Zn2GaPN4 [No. 82], N-on-Zn antisite defect (NZn), Wyck. 2a, frac. coords. 0 0 0
functional: DFT-HSE06
remark: further charges may be stable
trap level Et − Ev (-/2-): 2.94 eV
trap depth Ec − Et (-/2-): 0.95 eV

TaNb2B2 [No. 127]
functional: DFT-r2SCAN
electric field gradient Vzz at Ta: 5.54 ×10²¹ V/m²
asymmetry parameter of the electric field gradient at Ta: 0.00
absolute value of the nuclear quadrupole coupling constant of tantalum: 425 MHz
highest Ta NQR frequency: 91.0 MHz
electric field gradient Vzz at Nb: 1.43 ×10²¹ V/m²
asymmetry parameter of the electric field gradient at Nb: 0.73

CrF3 [No. 167]
functional: BLYP
local spin moment on Cr: 2.34 μB
observed: ordered moment = 3 μB (rhombohedral VF3 type, for Cr, neutron diffraction)

RhZn [No. 12]
functional: DFT-r2SCAN
avg. Bader charge (Rh): -0.43 e
avg. Bader charge (Zn): 0.43 e

Fe3Rh4Zn [No. 166]
functional: DFT-r2SCAN
ρλ figure of merit along the worst transport axis: 27.0 ×10⁻¹⁶ Ω m²
transport spin polarisation: 93 %

Tl3Ge2Cl7 [No. 139]
functional: r²SCAN+rVV10
V/N: 29 Å³/atom

Mg3Al14O24 [Cm]
functional: DFT-r2SCAN
Fröhlich polaron constant α of conduction electrons: 1.66
polaron binding energy E_pol (electron): 168 meV
polaron-renormalized electron effective mass: 0.55 m₀
dimensionless Fröhlich hole–phonon coupling constant: 10.4
average longitudinal optical (LO) phonon energy: 99 meV

BaGe(IO3)6 [No. 146]
functional: DFT-r2SCAN
V/N: 16 Å³/atom

TlCu2O2 [No. 74]
functional: r²SCAN+U
Curie–Weiss temperature: 19 K

Ge3Pb6C [No. 160]
functional: PET-OMAD-S (machine-learned potential)
frequency of the lowest Γ-point optical mode (negative values denote imaginary frequencies): 11.42 1/cm

M'-GdTaO4, (001) in-plane biaxial strain of +2%
functional: r²SCAN0
computed energy band gap: 6.8 eV

C14 Laves phase NbFe2 [No. 194]
functional: DFT-r2SCAN
density of states at the Fermi level: 0.88 per eV per atom

ordered Rb0.6Li0.4I [No. 71]
functional: DFT-HSE06
computed energy band gap: 4.5 eV

Y2Rh5AlB2 [No. 127]
functional: DFT-r2SCAN
closest Rh–B contact distance: 2.23 Å
closest Rh–Al contact distance: 2.69 Å
closest Y–B contact distance: 2.71 Å

Ag3SbBr2F6 [No. 12], Br(3d) photoemission peak, reference: BiOBr, in space group 129
functional: DFT-r2SCAN
core-electron binding energy (CEBE) measured from the VB top: 67.97 eV
core-electron binding energy shift (ΔCEBE): 1.67 eV
initial-state core-level shift: 1.19 eV
final-state contribution to the core-level shift: 0.49 eV

ordered HfS1.6Se0.4 [No. 156], Se-site Te (TeSe) (site 1 of 2), 1 of 6 replaced
functional: r²SCAN+D3(BJ)
lattice parameter along the a axis: 3.660 Å
cell length c: 29.91 Å
mean distance between the dopant and its 3 nearest neighbours: 2.862 Å
ΔV/V (per-atom volumes): 0.936 %

Bi2PtO4 [No. 130]
functional: DFT-r2SCAN
per-atom electron population of the occupied O(2p) states: 4.8
occupied O 2p band centre relative to EF: -5.64 eV

CsTmSiS4 [No. 19]
functional: r²SCAN+rVV10
per-atom electron population of the occupied Cs(5p) states: 6.0
cesium 5p band centre (filled states only, valence band top at zero): -7.38 eV
per-atom electron population of the occupied Tm(5d) states: 1.7
per-atom electron population of the occupied Si(3p) states: 2.2
per-atom electron population of the occupied S(3p) states: 4.8
sulfur 3p band centre (filled states only, valence band top at zero): -1.84 eV

KTlSrCl6 [No. 163]
functional: r²SCAN+rVV10
distance to the convex hull: 43 meV/atom
cohesive energy of the solid: 3.34 eV atom⁻¹
ρ_calc: 3.20 g/cm³
formation energy with SOC: -1.874 eV atom⁻¹

RuBe3AlB [No. 160]
functional: r²SCAN+rVV10
magnetization M: 0.0 μB/atom

TiPd2Al3 [No. 123]
functional: DFT-r2SCAN
avg. Bader charge (Ti): 0.79 e
avg. Bader charge (Pd): -1.87 e
avg. Bader charge (Al): 0.98 e

Na3Np2PuS6 [No. 12]
functional: DFT-r2SCAN
closest Np–S contact distance: 2.81 Å
closest Pu–S contact distance: 2.81 Å
closest Na–S contact distance: 2.95 Å

RbKGeSeS2 [C2/m]
functional: r²SCAN+rVV10
distance to the convex hull: 5 meV/atom
cohesive energy of the solid: 3.53 eV atom⁻¹
ρ_calc: 3.13 g/cm³

Rb2Sm2PaTe6 [C2/m]
functional: r²SCAN+rVV10
V/N: 41 Å³/atom

LuVO4 [P4/nbm]
functional: DFT-r2SCAN
avg. Bader vol. (Lu): 11.5 Å^3
avg. Bader vol. (V): 6.7 Å^3
avg. Bader vol. (O): 12.2 Å^3

R-3m Ti8C5(01-12) on P42/mnm GeO2(100)
functional: r²SCAN+rVV10 with HSE06 band edges
remark: this method failed a lab check: a barrier's change between two metals on one substrate
Schottky barrier to the conduction band: -0.0757 eV
Schottky barrier to the valence band: 3.83 eV

CoVO4 [C2/m]
functional: r²SCAN+rVV10
remark: doubtful: it includes the strain energy of another functional's geometry
formation energy: -2.0 eV atom⁻¹

In5Ga2PSb6 [No. 160], (0001) in-plane biaxial strain of +1%
functional: DFT-PBEsol
elastic strain energy: 1.793 meV/atom
half-trace of the in-plane stress tensor (compression negative): 0.926 GPa

Y2Cu3Sn6 [No. 107]
functional: DFT-r2SCAN
V/N: 22 Å³/atom

LaAu2ZnAl2 [No. 164]
functional: DFT-r2SCAN
dip position in the reflection spectrum: 520 nm
R_min at the reflectivity dip: 53 %

In6Sn7 [No. 166], (0001) face
functional: RPBE
E_vac − EF: 3.7 eV

ScMgAgIn [No. 216]
functional: DFT-r2SCAN
formation energy: -0.3 eV atom⁻¹